First-principles data

Task: estimate the r2SCAN meta-GGA result for SmEuCuS3 (Pnma).
Answer: bulk over shear modulus 1.65, longitudinal sound speed 4.28 km/s, transverse sound speed 2.48 km/s, mean sound speed 2.75 km/s, Debye temperature 292 K and minimum lattice thermal conductivity 0.66 W/(m K)

Task: estimate the r2SCAN+rVV10 result for Pnma CaTiO3(001) on F-43m GaP(110).
Answer: work of separation 1.25 J/m², shortest distance across 1.98 Å and interface dipole -1.84 eV

Task: estimate the r2SCAN meta-GGA result for La2AgAuZn4 (Amm2).
Answer: nearest neighbours (Zn–Zn) 2.53 Å, nearest neighbours (Ag–Zn) 2.80 Å, nearest neighbours (Au–Zn) 2.80 Å, nearest neighbours (La–Ag) 3.06 Å and nearest neighbours (La–Au) 3.06 Å

Task: estimate the HSE06 hybrid DFT result for Mg3FeGeO6 (C2).
Answer: largest atomic moment 3.39 μB and magnetisation 0.00 T

Q: What does r2SCAN meta-GGA give for the (100) surface of LiInP2O7 (lithium indium diphosphate) (P21) (top layer O, then O, from the bulk band edges)?
A: The surface electron affinity is 2.90 eV.

Task: estimate the r2SCAN meta-GGA result for CsMoHP2O9 (P21/c).
Answer: electrons per atom (filled shells, Cs 5p) 6.0, band centre from the valence band top (filled shells, Cs 5p) -5.36 eV, electrons per atom (filled shells, Mo 4d) 3.4, band centre from the valence band top (filled shells, Mo 4d) -3.76 eV, electrons per atom (filled shells, H 1s) 0.4 and band centre from the valence band top (filled shells, H 1s) -7.34 eV

Task: estimate the r2SCAN meta-GGA result for Sr2PtO3 (Immm).
Answer: shear modulus 64.2 GPa, Young's modulus 162 GPa, Poisson ratio 0.26, density 7.59 g/cm³, hydrostatic bulk modulus 106 GPa and universal anisotropy index 1.4

Task: estimate the AM05 result for LaCoZn3 (Pm-3m).
Answer: net magnetic moment 0.00 μB per atom